## Ba$_{2}$ZnGa (space group P2$_{1}$/m, monoclinic)
r2SCAN results
E$_{hull}$: 6 meV per atom
atomisation energy per atom: 2.43 eV atom⁻¹
Fermi-level density of states: 0.71 per eV per atom
band value of the electronic specific heat coefficient: 6.72 mJ/(mol K²)
theoretical density: 4.94 g/cm^3

## KTl$_{2}$Pa$_{3}$S$_{8}$ (space group R3m, rhombohedral)
r2SCAN+rVV10 results
E$_{hull}$: 118 meV per atom
atomisation energy per atom: 5.11 eV atom⁻¹
Fermi-level density of states: 0.24 per eV per atom
band value of the electronic specific heat coefficient: 7.8 mJ/(mol K²)
theoretical density: 5.29 g/cm^3
formation energy E$_{f}$ calculated with spin–orbit coupling (SOC): -1.468 eV atom⁻¹

## Ca$_{2}$Ir$_{3}$AgSn$_{4}$ (space group P-4m2, tetragonal)
r2SCAN results
E$_{hull}$: 93 meV per atom
atomisation energy per atom: 4.57 eV atom⁻¹
Fermi-level density of states: 0.55 per eV per atom
band value of the electronic specific heat coefficient: 12.9 mJ/(mol K²)
theoretical density: 9.33 g/cm^3
formation energy E$_{f}$ calculated with spin–orbit coupling (SOC): -0.412 eV atom⁻¹

## Hf$_{3}$Co (space group Imm2, orthorhombic)
r2SCAN results
E$_{hull}$: 116 meV per atom
atomisation energy per atom: 6.04 eV atom⁻¹
Fermi-level density of states: 0.80 per eV per atom
band value of the electronic specific heat coefficient: 7.52 mJ/(mol K²)
theoretical density: 12.82 g/cm^3
formation energy E$_{f}$ calculated with spin–orbit coupling (SOC): -0.095 eV atom⁻¹

## TiRh$_{8}$Sn$_{2}$ (space group Immm, orthorhombic)
r2SCAN results
E$_{hull}$: 79 meV per atom
atomisation energy per atom: 5.35 eV atom⁻¹
Fermi-level density of states: 0.50 per eV per atom
band value of the electronic specific heat coefficient: 13.0 mJ/(mol K²)
theoretical density: 10.69 g/cm^3
formation energy E$_{f}$ calculated with spin–orbit coupling (SOC): -0.371 eV atom⁻¹

## NiPtGe$_{2}$ (space group P2$_{1}$/m, monoclinic)
r2SCAN results
E$_{hull}$: 0.0 meV per atom
atomisation energy per atom: 4.90 eV atom⁻¹
Fermi-level density of states: 0.38 per eV per atom
band value of the electronic specific heat coefficient: 3.56 mJ/(mol K²)
theoretical density: 11.11 g/cm^3
formation energy E$_{f}$ calculated with spin–orbit coupling (SOC): -0.364 eV atom⁻¹

## CuAu$_{14}$Si (space group Amm2, orthorhombic)
r2SCAN results
E$_{hull}$: 50 meV per atom
atomisation energy per atom: 3.49 eV atom⁻¹
Fermi-level density of states: 0.30 per eV per atom
band value of the electronic specific heat coefficient: 11.2 mJ/(mol K²)
theoretical density: 17.19 g/cm^3
formation energy E$_{f}$ calculated with spin–orbit coupling (SOC): 0.032 eV atom⁻¹

## Ba$_{2}$AgIn$_{3}$Sn$_{4}$ (space group P-4m2, tetragonal)
r2SCAN results
E$_{hull}$: 41 meV per atom
atomisation energy per atom: 3.15 eV atom⁻¹
Fermi-level density of states: 0.32 per eV per atom
band value of the electronic specific heat coefficient: 7.6 mJ/(mol K²)
theoretical density: 6.57 g/cm^3
formation energy E$_{f}$ calculated with spin–orbit coupling (SOC): -0.431 eV atom⁻¹

## NbV$_{2}$Sn (space group P4/mmm, tetragonal)
r2SCAN results
E$_{hull}$: 35 meV per atom
atomisation energy per atom: 4.90 eV atom⁻¹
Fermi-level density of states: 0.76 per eV per atom
band value of the electronic specific heat coefficient: 7.20 mJ/(mol K²)
theoretical density: 7.86 g/cm^3
formation energy E$_{f}$ calculated with spin–orbit coupling (SOC): -0.138 eV atom⁻¹

## Zn$_{2}$InAs$_{2}$ (space group P-3m1, trigonal)
r2SCAN results
E$_{hull}$: 90 meV per atom
atomisation energy per atom: 2.39 eV atom⁻¹
Fermi-level density of states: 0.23 per eV per atom
band value of the electronic specific heat coefficient: 2.75 mJ/(mol K²)
theoretical density: 6.33 g/cm^3

## Ho3Co4Ge13 (space group Pm-3n)
r2SCAN results
E$_{hull}$: 68 meV per atom
Fermi-level density of states: 0.29 per eV per atom
band value of the electronic specific heat coefficient: 13.6 mJ/(mol K²)
theoretical density: 8.45 g/cm^3

## TiGaAl (space group I4$_{1}$/amd, tetragonal)
r2SCAN results
E$_{hull}$: 1 meV per atom
atomisation energy per atom: 4.18 eV atom⁻¹
Fermi-level density of states: 0.29 per eV per atom
band value of the electronic specific heat coefficient: 2.07 mJ/(mol K²)
theoretical density: 5.20 g/cm^3

## Sc$_{8}$O$_{3}$N$_{5}$ (space group R-3m, rhombohedral)
r2SCAN results
E$_{hull}$: 0.0 meV per atom
atomisation energy per atom: 6.69 eV atom⁻¹
Fermi-level density of states: 0.24 per eV per atom
band value of the electronic specific heat coefficient: 9.0 mJ/(mol K²)
theoretical density: 4.43 g/cm^3

## HfPd6Au (space group P4/mmm)
r2SCAN results
E$_{hull}$: 3 meV per atom
atomisation energy per atom: 4.81 eV atom⁻¹
Fermi-level density of states: 0.57 per eV per atom
band value of the electronic specific heat coefficient: 10.72 mJ/(mol K²)
theoretical density: 13.41 g/cm^3
formation energy E$_{f}$ calculated with spin–orbit coupling (SOC): -0.508 eV atom⁻¹

## Zr$_{4}$FeCo$_{3}$ (space group I4/mmm, tetragonal)
r2SCAN results
E$_{hull}$: 21 meV per atom
atomisation energy per atom: 5.46 eV atom⁻¹
Fermi-level density of states: 0.52 per eV per atom
band value of the electronic specific heat coefficient: 9.76 mJ/(mol K²)
theoretical density: 7.54 g/cm^3

## Ni$_{7}$Rh$_{2}$Pd (space group P-1, triclinic)
r2SCAN results
E$_{hull}$: 35 meV per atom
atomisation energy per atom: 4.72 eV atom⁻¹
Fermi-level density of states: 0.99 per eV per atom
band value of the electronic specific heat coefficient: 23.4 mJ/(mol K²)
theoretical density: 10.15 g/cm^3

## MnAuZn$_{6}$ (space group P4/mmm, tetragonal)
r2SCAN results
E$_{hull}$: 33 meV per atom
atomisation energy per atom: 2.04 eV atom⁻¹
Fermi-level density of states: 0.25 per eV per atom
band value of the electronic specific heat coefficient: 4.72 mJ/(mol K²)
theoretical density: 9.32 g/cm^3
formation energy E$_{f}$ calculated with spin–orbit coupling (SOC): -0.113 eV atom⁻¹

## As$_{8}$Se$_{3}$ (space group R-3m, rhombohedral)
r2SCAN+rVV10 results
E$_{hull}$: 22 meV per atom
atomisation energy per atom: 3.00 eV atom⁻¹
Fermi-level density of states: 0.09 per eV per atom
band value of the electronic specific heat coefficient: 2.3 mJ/(mol K²)
theoretical density: 5.57 g/cm^3

## MgAg$_{2}$ (space group Cmcm, orthorhombic)
r2SCAN results
E$_{hull}$: 13 meV per atom
atomisation energy per atom: 2.63 eV atom⁻¹
Fermi-level density of states: 0.30 per eV per atom
band value of the electronic specific heat coefficient: 2.10 mJ/(mol K²)
theoretical density: 7.51 g/cm^3

## Pd$_{3}$In$_{2}$Sb (space group Cmcm, orthorhombic)
r2SCAN results
E$_{hull}$: 23 meV per atom
atomisation energy per atom: 3.78 eV atom⁻¹
Fermi-level density of states: 0.43 per eV per atom
band value of the electronic specific heat coefficient: 6.06 mJ/(mol K²)
theoretical density: 9.18 g/cm^3
formation energy E$_{f}$ calculated with spin–orbit coupling (SOC): -0.505 eV atom⁻¹

## Mg5In6Ga (space group Immm)
r2SCAN results
E$_{hull}$: 27 meV per atom
atomisation energy per atom: 2.25 eV atom⁻¹
Fermi-level density of states: 0.36 per eV per atom
band value of the electronic specific heat coefficient: 10.2 mJ/(mol K²)
theoretical density: 5.40 g/cm^3

## Mg$_{2}$Pd$_{6}$Au (space group P4$_{2}$/mnm, tetragonal)
r2SCAN results
E$_{hull}$: 0.0 meV per atom
atomisation energy per atom: 3.95 eV atom⁻¹
Fermi-level density of states: 0.43 per eV per atom
band value of the electronic specific heat coefficient: 9.18 mJ/(mol K²)
theoretical density: 10.55 g/cm^3
formation energy E$_{f}$ calculated with spin–orbit coupling (SOC): -0.457 eV atom⁻¹

## Cu$_{2}$Au$_{3}$Ge (space group P4/mmm, tetragonal)
r2SCAN results
E$_{hull}$: 105 meV per atom
atomisation energy per atom: 3.59 eV atom⁻¹
Fermi-level density of states: 0.27 per eV per atom
band value of the electronic specific heat coefficient: 3.78 mJ/(mol K²)
theoretical density: 13.88 g/cm^3
formation energy E$_{f}$ calculated with spin–orbit coupling (SOC): 0.058 eV atom⁻¹

## Ni$_{8}$Al$_{2}$As (space group Immm, orthorhombic)
r2SCAN results
E$_{hull}$: 92 meV per atom
atomisation energy per atom: 4.60 eV atom⁻¹
Fermi-level density of states: 0.57 per eV per atom
band value of the electronic specific heat coefficient: 14.7 mJ/(mol K²)
theoretical density: 7.80 g/cm^3

## Y4GeCSb (space group Cmcm)
r2SCAN results
E$_{hull}$: 36 meV per atom
atomisation energy per atom: 5.24 eV atom⁻¹
Fermi-level density of states: 0.54 per eV per atom
band value of the electronic specific heat coefficient: 8.89 mJ/(mol K²)
theoretical density: 5.38 g/cm^3
formation energy E$_{f}$ calculated with spin–orbit coupling (SOC): -0.882 eV atom⁻¹

## InSn$_{5}$Se$_{6}$ (space group C2/m, monoclinic)
r2SCAN+rVV10 results
E$_{hull}$: 63 meV per atom
atomisation energy per atom: 3.46 eV atom⁻¹
Fermi-level density of states: 0.27 per eV per atom
band value of the electronic specific heat coefficient: 7.6 mJ/(mol K²)
theoretical density: 6.17 g/cm^3
formation energy E$_{f}$ calculated with spin–orbit coupling (SOC): -0.435 eV atom⁻¹

## Ba$_{2}$SnTe$_{5}$ (space group Pnma, orthorhombic)
r2SCAN+rVV10 results
E$_{hull}$: 5 meV per atom
atomisation energy per atom: 3.73 eV atom⁻¹
Fermi-level density of states: 0.06 per eV per atom
band value of the electronic specific heat coefficient: 1.20 mJ/(mol K²)
theoretical density: 5.85 g/cm^3
formation energy E$_{f}$ calculated with spin–orbit coupling (SOC): -1.172 eV atom⁻¹
experimental value: Ba2SnTe5 (orthorhombic): density 5.953 g/cm³ (single crystal, calculated from lattice parameters, X-ray)

## Ti$_{3}$RuPd$_{4}$ (space group P4/mmm, tetragonal)
r2SCAN results
E$_{hull}$: 26 meV per atom
atomisation energy per atom: 5.26 eV atom⁻¹
Fermi-level density of states: 0.47 per eV per atom
band value of the electronic specific heat coefficient: 8.96 mJ/(mol K²)
theoretical density: 9.26 g/cm^3

## ScMgSn (space group Pnma, orthorhombic)
r2SCAN results
E$_{hull}$: 47 meV per atom
atomisation energy per atom: 3.48 eV atom⁻¹
Fermi-level density of states: 0.57 per eV per atom
band value of the electronic specific heat coefficient: 4.02 mJ/(mol K²)
theoretical density: 4.55 g/cm^3
formation energy E$_{f}$ calculated with spin–orbit coupling (SOC): -0.485 eV atom⁻¹

## Pt$_{5}$Cu$_{6}$ (space group P1, triclinic)
r2SCAN results
E$_{hull}$: 45 meV per atom
atomisation energy per atom: 4.84 eV atom⁻¹
Fermi-level density of states: 0.58 per eV per atom
band value of the electronic specific heat coefficient: 15.1 mJ/(mol K²)
theoretical density: 15.29 g/cm^3
formation energy E$_{f}$ calculated with spin–orbit coupling (SOC): -0.125 eV atom⁻¹

## CaSc$_{4}$Zn$_{5}$ (space group P4/mmm, tetragonal)
r2SCAN results
E$_{hull}$: 11 meV per atom
atomisation energy per atom: 2.92 eV atom⁻¹
Fermi-level density of states: 0.69 per eV per atom
band value of the electronic specific heat coefficient: 16.2 mJ/(mol K²)
theoretical density: 4.67 g/cm^3

## La$_{4}$NiAu (space group P2$_{1}$/m, monoclinic)
r2SCAN results
E$_{hull}$: 30 meV per atom
atomisation energy per atom: 4.36 eV atom⁻¹
Fermi-level density of states: 0.88 per eV per atom
band value of the electronic specific heat coefficient: 12.48 mJ/(mol K²)
theoretical density: 7.45 g/cm^3
formation energy E$_{f}$ calculated with spin–orbit coupling (SOC): -0.402 eV atom⁻¹